DFT results

r2SCAN+rVV10 with HSE06 band edges predicts that Pbca HfO2(010) on Fm-3m Cs2SnCl6(100) has a valence offset (film less substrate) of 0.0870 eV and a conduction offset (film less substrate) of 2.18 eV.
r2SCAN+rVV10 with HSE06 band edges gives P2/c InNbO4(010) on P3221 SiO2(10-10) a valence offset (film less substrate) of -0.460 eV and a conduction offset (film less substrate) of -3.46 eV.
r2SCAN+rVV10 with HSE06 band edges gives an AlAs (100)/Cu2ZnSnSe4 (100) junction a valence offset (film less substrate) of -0.537 eV and a conduction offset (film less substrate) of 0.680 eV.
r2SCAN+rVV10 with HSE06 band edges predicts that a NaBiO3 (0001)/CaMg2N2 (0001) junction has a valence offset (film less substrate) of -2.83 eV and a conduction offset (film less substrate) of -3.50 eV.
r2SCAN+rVV10 with HSE06 band edges predicts that a SnS2 (0001)/AgAlS2 (110) junction has a valence offset (film less substrate) of -0.656 eV and a conduction offset (film less substrate) of -1.56 eV.
r2SCAN+rVV10 with HSE06 band edges predicts that Fm-3m NaCl(110) on R-3m RbPrSe2(10-14), fit 3 (remark: 4f levels left out) has a valence offset (film less substrate) of -2.97 eV and a conduction offset (film less substrate) of 1.20 eV.
r2SCAN+rVV10 with HSE06 band edges predicts that a hexagonal GaN (0001)A/SnS2 (0001) junction has a valence offset (film less substrate) of -0.701 eV and a conduction offset (film less substrate) of 0.215 eV.
r2SCAN+rVV10 with HSE06 band edges predicts that a NaI (100)/PbO (100) junction has a valence offset (film less substrate) of -0.57 eV and a conduction offset (film less substrate) of 1.00 eV.
When the interface of AlP with Si is measured, the valence band offset is 1.35 eV (Si's edge is the higher). r2SCAN+rVV10 with dielectric-dependent hybrid r2SCAN band edges gives an AlP (110)/Si (110) junction, coincidence cell 2 (remark: this method missed its lab check) a valence offset (film less substrate) of -1.23 eV and a conduction offset (film less substrate) of 0.21 eV.
r2SCAN+rVV10 with HSE06 band edges gives a CdCl2 (0001)/BiO2 (111) junction a valence offset (film less substrate) of -0.815 eV and a conduction offset (film less substrate) of 1.74 eV.
r2SCAN+rVV10 with HSE06 band edges gives an In2Si2O7 (010)/AgGaSe2 (110) junction, coincidence cell 2 a valence offset (film less substrate) of -2.68 eV and a conduction offset (film less substrate) of 0.708 eV.
r2SCAN+rVV10 with HSE06 band edges gives an YInO3 (10-10)/PbSe (100) junction a valence offset (film less substrate) of -2.69 eV.
r2SCAN+rVV10 with HSE06 band edges predicts that a rhombohedral Al2O3 (11-23)/LiCl (100) junction has a valence offset (film less substrate) of -0.0413 eV and a conduction offset (film less substrate) of 0.261 eV.
r2SCAN+rVV10 with HSE06 band edges gives a GaF3 (01-12)/ScTaO4 (010) junction a valence offset (film less substrate) of -2.66 eV and a conduction offset (film less substrate) of -0.689 eV.
r2SCAN+rVV10 with HSE06 band edges predicts that a perovskite CaSnO3 (001)/trigonal Si3N4 (10-10) junction has a valence offset (film less substrate) of -2.51 eV and a conduction offset (film less substrate) of -4.44 eV.
r2SCAN+rVV10 with HSE06 band edges predicts that P21/m Zn3Mo2O9(101) on P42/mnm TiO2(110) has a valence offset (film less substrate) of 0.18 eV and a conduction offset (film less substrate) of 1.21 eV.
r2SCAN+rVV10 with HSE06 band edges gives a hexagonal CdS (11-20)/Sc2O3 (100) junction a valence offset (film less substrate) of 1.16 eV and a conduction offset (film less substrate) of -2.33 eV.
r2SCAN+rVV10 with HSE06 band edges gives an InNbO4 (010)/cubic HfO2 (110) junction a valence offset (film less substrate) of -0.95 eV and a conduction offset (film less substrate) of -1.51 eV.
r2SCAN+rVV10 with HSE06 band edges predicts that Pnma SnSe(100) on P63/mmc Sc2O2S(0001) has a valence offset (film less substrate) of 1.15 eV and a conduction offset (film less substrate) of -1.11 eV.
r2SCAN+rVV10 with HSE06 band edges gives a RbSmO2 (0001)/InP (100) junction (remark: 4f levels left out) a valence offset (film less substrate) of 0.930 eV and a conduction offset (film less substrate) of 4.43 eV.
r2SCAN+rVV10 with HSE06 band edges gives Fm-3m SrCl2(111) on P63mc CdSe(10-10) a valence offset (film less substrate) of -2.33 eV and a conduction offset (film less substrate) of 2.86 eV.
r2SCAN+rVV10 with HSE06 band edges gives a SrTiN2 (001)/cubic ZnS (100) junction a valence offset (film less substrate) of 0.96 eV and a conduction offset (film less substrate) of -0.52 eV.
r2SCAN+rVV10 with HSE06 band edges gives P21/m HfSe3(001) on Fm-3m Cs2SnCl6(110) a valence offset (film less substrate) of 2.60 eV and a conduction offset (film less substrate) of -0.497 eV.
r2SCAN+rVV10 with HSE06 band edges gives a Na2HgO2 (001)/MgGeN2 (010) junction a valence offset (film less substrate) of 0.20 eV and a conduction offset (film less substrate) of -1.18 eV.
r2SCAN+rVV10 with HSE06 band edges predicts that a HfS2 (0001)/Si (110) junction, coincidence cell 2 has a valence offset (film less substrate) of -0.557 eV and a conduction offset (film less substrate) of 0.173 eV.
r2SCAN+rVV10 with HSE06 band edges predicts that a Nb2O5 (100)/Mg2GeO4 (111) junction has a valence offset (film less substrate) of 0.596 eV and a conduction offset (film less substrate) of -0.546 eV.
r2SCAN+rVV10 with HSE06 band edges predicts that Pnma Li3PO4(101) on Pm-3m BaSnO3(100) has a valence offset (film less substrate) of -0.590 eV and a conduction offset (film less substrate) of 4.79 eV.
r2SCAN+rVV10 gives I-42d ZnSnAs2(100) on I-42d MgGeP2(001) (remark: not checked against measurements) a valence offset (film less substrate) of 0.73 eV and a conduction offset (film less substrate) of -0.67 eV.
r2SCAN+rVV10 with HSE06 band edges predicts that a Sc2S3 (001)/InAs (110) junction has a valence offset (film less substrate) of -1.16 eV and a conduction offset (film less substrate) of 0.48 eV.
r2SCAN+rVV10 predicts that F-43m InP(110) on I-42d CdSnP2(110) (remark: not checked against measurements) has a valence offset (film less substrate) of -0.05 eV and a conduction offset (film less substrate) of 0.17 eV.
HSE06 predicts that a ZnSnP2 (110)/InP (110) junction (remark: not checked against measurements) has a valence offset (film less substrate) of 0.05 eV and a conduction offset (film less substrate) of 0.38 eV.
r2SCAN+rVV10 with HSE06 band edges predicts that a tetragonal ZrO2 (001)/RbAu (100) junction has a valence offset (film less substrate) of -3.35 eV and a conduction offset (film less substrate) of 2.16 eV.